Calculated properties

PBEsol+DMFT predicts that CuPdAs (P4/nmm) (on the lattice of RhPdAs) has a linear specific heat coefficient γ of 3.303 mJ/(mol K²).

PBEsol+DMFT predicts that CoNi2Cu4 (Immm) has a linear specific heat coefficient γ of 71.47 mJ/(mol K²).

PBEsol+DMFT gives Co3CuInBi (P3m1, trigonal) a linear specific heat coefficient γ of 34.278 mJ/(mol K²).

PBEsol+DMFT gives HNiO2 (Pmn21, orthorhombic) a linear specific heat coefficient γ of 12.252 mJ/(mol K²).

PBEsol+DMFT predicts that V4SnN2O (P-6m2, hexagonal) (constrained to the Ti4SnN2O lattice) has a linear specific heat coefficient γ of 34.328 mJ/(mol K²).

PBEsol+DMFT predicts that vanadium diselenide (VSe2) (Cmce, orthorhombic) has a linear specific heat coefficient γ of 16.272 mJ/(mol K²).

PBEsol+DMFT gives L12 Fe3Ge (uniaxial strain ε = -1% along [111]) a linear specific heat coefficient γ of 134.12 mJ/(mol K²).

PBEsol+DMFT gives Ni4Bi2Sb2AsP3 (P1, triclinic) a linear specific heat coefficient γ of 10.72 mJ/(mol K²).

PBEsol+DMFT predicts that the (001) surface of Ti2Sn (I4/mmm) (4.5 Å film) has a linear specific heat coefficient γ of 28.143 mJ/(mol K²).

PBEsol+DMFT gives Ti2CuSn (P4/mmm, tetragonal) a linear specific heat coefficient γ of 15.136 mJ/(mol K²).

PBEsol+DMFT gives TiNbWRu3 (P4mm) a linear specific heat coefficient γ of 13.824 mJ/(mol K²).

PBEsol+DMFT gives Zr3V3Ir2 (Pmm2) a linear specific heat coefficient γ of 23.032 mJ/(mol K²).